DFT results

Crystal, Space group, Case, Theory, Remark, Surface electron affinity [eV]
TiS₂, No. 186, "isolated sheet, 5 layers thick", rVV10, doubtful: the smearing may have much effect on the result, 5.92
ThNF(101̄0) surface, No. 166, 3.4 Å thick film, sX-LDA, -, 3.76